DFT results

HSE06 hybrid DFT predicts that triclinic Li₃Y₂MnS₆ (space group P-1, triclinic) has a calculated band gap of 0.96 eV.
r2SCAN meta-GGA predicts that monoclinic YPb₂NbO₆ (space group C2/m, monoclinic) has a formation energy of -2.51 eV per atom.
r²SCAN shifted to the HSE06 gap gives monoclinic Ba₂In₂O₅ (barium indium oxide) (space group C2/m, monoclinic) a refractive index at long wavelengths of 1.96, an electronic permittivity of 3.83, a refractive index at 589 nm of 2.01, a birefringence at long wavelengths of 0.081, a birefringence at 589 nm of 0.090 and a Abbe number of 22.
r2SCAN meta-GGA gives tetragonal NiPt₉Al₂ (space group P4/mmm, tetragonal) a states at the Fermi level of 0.90 per eV per atom.
r²SCAN with HSE06 band edges predicts that a Nb atom occupying a Ti lattice site in monoclinic TiSnO₄ (space group Cm, monoclinic) (position 2a, x/a = 0.34, y/b = 0, z/c = 0.82) (remark: further charges may be stable) has a unpaired electrons (charge +1) of 0.00 and a unpaired electrons (charge 0) of 1.
r²SCAN + SOC predicts that monoclinic La₅O₂NS₄ (space group C2/m, monoclinic) has a undoped Seebeck coefficient (best conducting, 900 K) of 151 μV/K, a undoped Seebeck coefficient (second, 900 K) of -813 μV/K and a undoped Seebeck coefficient (third, 900 K) of -1072 μV/K.
r2SCAN meta-GGA predicts that orthorhombic Zr₃Cu₄Sn₄ (space group Immm, orthorhombic) has a field gradient Vzz (Cu) of -1.80 ×10²¹ V/m², a field gradient's asymmetry (Cu) of 0.27, a quadrupole coupling size (Cu) of 9.56 MHz and a highest NQR line (Cu) of 4.83 MHz.
r2SCAN meta-GGA gives tetragonal MnHf₃N₄ (space group I4/mmm, tetragonal) a plasma frequency of 4.81 eV, a rms Fermi velocity of 6.99 ×10⁵ m/s, a resistivity times mean free path of 15.8 ×10⁻¹⁶ Ω m², a lowest plasma frequency of 4.45 eV, a highest plasma frequency of 4.98 eV and a resistivity times mean free path along best axis of 15.3 ×10⁻¹⁶ Ω m².